DFT results

* tetragonal tungsten digermanide in No. 139: PET-MAD-S 1.6 (machine-learned potential) volume of the conventional unit cell 90.12 Å³, number of formula units Z 2, volume per atom 15.02 Å³